## PbIn32Sn8S31 (R3)
r2SCAN results
magnetic moment per formula unit: 0.00 μB

## Zn2PCl (Pna21)
r2SCAN results
magnetic moment: 0.00 μB/formula unit

## Fe2PdCo6 (C2/m)
PBEsol results
remark: another spin order may be lower
magnetic moment: 15.35 μB per formula unit

## Li3Cu2SbO6 (C2/c)
r2SCAN results
net moment: 0.00 μB per formula unit

## MnFeSi2 (P2_1)
HSE06 results
net magnetic moment per formula unit: 3.92 μB

## Hf3Os3BeSi2 (P-62m)
r2SCAN results
magnetic moment: 0.00 μB/formula unit

## BaCuSn (P4/nmm)
PBE results
net moment: 0.00 μB/formula unit

## NdHI2 (P6_3/mmc)
HSE06+D3(BJ) results
remark: another spin order may be lower
net magnetic moment: 3.0 μB per formula unit

## AlVO4 (I4_1/a)
r2SCAN results
magnetic moment: 0.00 μB/formula unit

## CrFeO3 (R-3)
PBE results
total magnetic moment: 2.0 μB/formula unit

## Mn2FeSbO6 (R3)
r2SCAN results
magnetic moment: 5.0 μB per formula unit

## Mn8Ni6Si3 (Pm-3m)
r2SCAN results
magnetic moment: 0.00 μB per formula unit

## MnGeN2 (Pna2_1)
PBEsol results
net moment per formula unit: 0.00 μB

## Gd2CuZn (Fm-3m)
PBE results
net magnetic moment per formula unit: 0.00 μB

## CuTa3O8 (Ibam)
r2SCAN results
total spin moment: 0.00 μB per formula unit

## Pt4CoRhCu8 (P2/m)
PBEsol results
remark: another spin order may be lower
total magnetic moment: 2.06 μB per formula unit